Simulation summary

crystal; symmetry; theory; result
Ba4BiInO8; Cmmm; DFT-PBEsol; conventional cell volume (Z = 2) 475.7 Å³
Mn₅Fe₃; #65; DFT (r2SCAN); "unit-cell volume 202.6 Å³; number of formula units Z 2"
TaRuZnNi; Pmmm; DFT (LDA); "unit-cell volume (4 atoms) 53.03 Å³; volume per atom 13.26 Å³"
C₁₆H₂₄Br₄CuN₂; #5; r²SCAN+D3(BJ); unit cell volume (94 atoms) 1043 Å³
B₇N₃P₃As; #44; PET-OMAD-S+D3(BJ) (machine-learned potential); unit cell volume (Z = 2) 253.8 Å³
alpha-quartz germanium dioxide; -; DFT (LDA); "conventional cell volume 116.5 Å³; number of atoms in the cell 9; volume per atom 12.94 Å³"
Na₂YGaS₄; #82; DFT (r2SCAN); "conventional cell volume 421.6 Å³; number of formula units Z 2"
BaPtZn2; R-3m; hybrid DFT (HSE06); conventional cell volume (hexagonal axes, Z = 3) 292.2 Å³
PO2Br; P41; r²SCAN+rVV10; "conventional cell volume 287.0 Å³; number of formula units Z 4; volume per atom 17.94 Å³"
PbSiF8; C2/m; HSE06+D3; "volume of the unit cell 264.0 Å³; number of formula units Z 2; volume per atom 13.20 Å³"
Pt₂IrCu₃; #123; DFT (r2SCAN); "unit-cell volume (Z = 1) 79.91 Å³; volume per atom 13.32 Å³"
NbWVC₃; #38; HISS; "unit cell volume 121.8 Å³; number of formula units Z 2"